Computed values

When Ca2BiIrO8 in Cmmm is calculated with HSE06 + spin-orbit coupling (remark: The electrons are so heavy that they may hop rather than move in bands, which the calculation assumes), the a-axis electrical conductivity per relaxation time σ/τ of the undoped material at 600 K is 0.00012 ×10¹⁸ per Ω m s, the a-axis electrical conductivity per relaxation time σ/τ of the undoped material at 900 K is 0.010 ×10¹⁸ per Ω m s, the intrinsic electrical conductivity in the b direction divided by the relaxation time at 600 K is 3e-05 ×10¹⁸ per Ω m s, the intrinsic electrical conductivity in the b direction divided by the relaxation time at 900 K is 0.0020 ×10¹⁸ per Ω m s, the c-axis electrical conductivity per relaxation time σ/τ of the undoped material at 600 K is 0.00016 ×10¹⁸ per Ω m s and the c-axis electrical conductivity per relaxation time σ/τ of the undoped material at 900 K is 0.014 ×10¹⁸ per Ω m s.